Ti4ZnBi2 (I4/mcm) | DFT (r2SCAN) | magnon bandwidth: 367 meV